Simulation summary

Compound, Space group, Functional, Cv(50 K) [J/(mol K)], Cv(100 K) [J/(mol K)], Cv(200 K) [J/(mol K)], Cv(298 K) [J/(mol K)], Cv(600 K) [J/(mol K)], Cv(1000 K) [J/(mol K)]
Cu2MgO4, I41/amd, r²SCAN, 17.5, 48.3, 97.3, 127.4, 159.6, 168.7
La2GeI2, R-3m, r2SCAN+rVV10, 68.0, 104.0, 119.0, 122.0, 124.0, 124.5